{"compound": "monoclinic Ba₂LaPaAs₄", "space_group": "P2/m", "method": "r²SCAN shifted to the HSE06 gap+SOC", "long-wavelength refractive index": 3.54, "ion-clamped dielectric constant": 12.5, "optical constant n at 589 nm": 3.28, "double refraction at long wavelengths": 0.223, "Δn at 589 nm": 0.133, "absorption threshold for vertical transitions at α = 1 μm⁻¹ [eV]": 0.74}
{"compound": "wurtzite MgS", "space_group": "P6₃mc", "method": "r²SCAN", "modulus of the sulfur nuclear quadrupole coupling e²Qq/h [MHz]": 0.259, "maximum sulfur nuclear quadrupole resonance (NQR) frequency [MHz]": 0.130}